{"compound": "SrHPO3·H2O", "space_group": "P21/c", "method": "r2SCAN+rVV10", "C_V at 50 K [J/(mol K)]": 27.0, "C_V at 100 K [J/(mol K)]": 62.1, "C_V at 200 K [J/(mol K)]": 99.9, "C_V at 298 K [J/(mol K)]": 125.1, "C_V at 600 K [J/(mol K)]": 168.3, "C_V at 1000 K [J/(mol K)]": 191.7}
{"compound": "Ba3CoRu2O9", "space_group": "Cmcm", "method": "r2SCAN+U", "C_V at 50 K [J/(mol K)]": 66, "C_V at 100 K [J/(mol K)]": 152, "C_V at 200 K [J/(mol K)]": 255, "C_V at 298 K [J/(mol K)]": 304, "C_V at 600 K [J/(mol K)]": 354, "C_V at 1000 K [J/(mol K)]": 366}